Computed values

formula  symmetry  method  result
Ti3Mn  P4/mmm  DFT-r2SCAN  reflectance (450 nm) 56 %; reflectance (550 nm) 54 %; reflectance (633 nm) 51 %; reflectance (650 nm) 51 %
Ba7Ti(BO3)6  R-3  DFT-r2SCAN  electrons per atom (filled shells, Ba 5p) 5.9; band centre from the valence band top (filled shells, Ba 5p) -10.45 eV; electrons per atom (filled shells, Ti 3d) 2.0; band centre from the valence band top (filled shells, Ti 3d) -3.82 eV; electrons per atom (filled shells, B 2p) 1.1; band centre from the valence band top (filled shells, B 2p) -3.90 eV